Crystal; Symmetry; System; Theory; Remark; Result; observed
FeCo4Pt; F-43m, No. 216; with the lattice vectors of NbCo4Pt; PBEsol; -; "avg. NN distance rNN 2.472 angstrom; Fe-site bond length averaged over the 16 nearest neighbours 2.772 angstrom"; -
Ca8Rh3Au2; Cmmm; -; r2SCAN; -; "imaginary part of the interband dielectric function at 0.5 eV 60; imaginary part of the interband dielectric function at 0.75 eV 39; imaginary part of the interband dielectric function at 1 eV 33; imaginary part of the interband dielectric function at 1.25 eV 31; imaginary part of the interband dielectric function at 1.5 eV 25; imaginary part of the interband dielectric function at 2 eV 13"; -
Ba3In2Al3; P6_3/mmc, No. 194; (10-11)-oriented surface, outermost layer Ba (out of BaAl), subsurface Ba, Al (out of BaAl) and Ba; r2SCAN; -; vacuum work function 2.10 eV; -
FeRh(100) on Ti(10-10); -; -; r2SCAN+rVV10; -; "interface separation energy 5.56 J/m2; d_min (film–substrate) 2.38 angstrom; ΔΦ (FeRh relative to Ti) 0.356 eV"; -
Rb2K2RuO4; C2/m, No. 12; -; r2SCAN; -; "hull distance 11 meV atom⁻¹; cohesive energy per atom 3.69 eV per atom; density 3.81 g/cm3"; -
MgCd2S3; Cmc2_1, No. 36; -; r2SCAN; -; "shear modulus G 18 GPa; elastic modulus 49 GPa"; -
Rb2YbI4; I4/mmm, No. 139; -; r2SCAN+rVV10; -; V/N 47.2 A^3/atom; -
ZnTe/In0.125Al0.875As0.125P0.0625Sb0.8125 on GaAs0.125Sb0.875(110); -; -; HSE06 + spin-orbit coupling; this method failed a lab check: barrier for electrons; conduction-band offset (In0.125Al0.875As0.125P0.0625Sb0.8125 minus ZnTe) -0.243 eV; -
non-crystalline FeCoMoB (atomic ratio Fe:Co:Mo:B = 66:11:10:13); -; -; r2SCAN; a learned potential made the glass; density 7.92 g/cm3; -
Cr2Pd2Ag3Au; Fmmm; -; r2SCAN; -; magnetic moment 1.09 μB/atom; -
orthorhombic NH4MnF3; -; -; r2SCAN+U; -; "hull distance 0.0 meV atom⁻¹; density 2.85 g/cm3"; NH4MnF3 (cubic perovskite, Pm-3m): density 2.76 g/cm³ (pycnometry)
amorphous Si0.8Tm0.2O1.9 on In2AsP; -; -; r2SCAN with hybrid band edges; "a learned potential made the glass; this method failed its lab check; 4f levels left out"; "conduction-band offset (Si0.8Tm0.2O1.9 minus In2AsP) 4.36 eV; valence-band offset (In2AsP minus Si0.8Tm0.2O1.9) 3.303 eV"; -
Si–Ca–O–N glass (25.3 at.% Si, 13.1 at.% Ca, 57.3 at.% O and 4.3 at.% N); -; -; r2SCAN+rVV10; "a learned potential made the glass; this method failed its lab check; its conductivities tend to be low"; "κAF at 300 K 0.827 W/m-K; thermal diffusivity κ/(ρc) at 300 K 0.428 mm²/s"; -
Y2PdPt3Ge4; P-4m2, No. 115; -; r2SCAN; -; "bare plasma frequency ωpl 4.66 eV; root-mean-square Fermi velocity 5.53 ×10⁵ m/s; product of electrical resistivity ρ and carrier mean free path λ 13.3 ×10⁻¹⁶ Ω m²; smallest intraband plasma frequency 3.13 eV; maximum plasma frequency 5.27 eV; ρλ along the most favorable axis 10.6 ×10⁻¹⁶ Ω m²"; -
RbCuMn2Cl7; I-4m2, No. 119; -; r2SCAN+U; -; formation enthalpy -1.45 eV per atom; -
ordered Sr2Zn0.5Cd0.5PAs; Pm, No. 6; -; MACE-MPA-0 (machine-learned potential); -; Debye temperature from elastic wave velocities 209.7 K; -
TiWCr4; F-43m, No. 216; -; r2SCAN; -; V/N 13.0 A^3/atom; -
CaMgP2O7; P-1, No. 2; native O interstitial (O_i); r2SCAN with HSE06 band edges; -; "unpaired-electron count n_unp at a net charge of +2 0.00; unpaired-electron count n_unp at a net charge of +1 1; unpaired-electron count n_unp at a net charge of 0 0.00; unpaired-electron count n_unp at a net charge of -1 1; unpaired-electron count n_unp at a net charge of -2 0.00"; -
cubic Y2O3; -; Ca-Hf pair (Ca_Y–Hf_Y); HSE06; the host may rearrange around Ca_Y(+1); complex binding energy (Fermi level at the host's own trapped hole's level, energy cost of separating the pair) -0.08 eV; -
DyReB4; Pbam, No. 55; -; r2SCAN; 4f levels left out; calculated E_gap 0.00 eV; -
ZrTi2Ga2; P4/mbm, No. 127; -; r2SCAN; -; density of states at the Fermi level 0.78 per eV per atom; -
Y3ZnGa; Cmcm; -; r2SCAN; -; "elastic modulus c44 53.5 GPa; elastic modulus c55 31.9 GPa; elastic modulus c66 53.0 GPa"; -
C4H8AgBF4S2; P-1, No. 2; -; r2SCAN+rVV10; -; "electron effective mass for density of states calculations 3.5 m₀; effective density of states in the conduction band at 300 K 1.7e+20 per cm³; energy offset of the second conduction band from the first 0.85 eV; effective mass of holes 3.7 m₀; hole DOS mass mdh 6.4 m₀; valence-band effective DOS at 300 K 4.1e+20 per cm³"; -
GaSiAsSe; P3m1, No. 156; -; r2SCAN+rVV10; -; "bulk-to-shear modulus ratio 1.57; vl 3.77 km s⁻¹; shear wave velocity 2.21 km s⁻¹; vm 2.45 km s⁻¹; characteristic Debye temperature Θ 254 K; κph,min 0.55 W/m-K"; -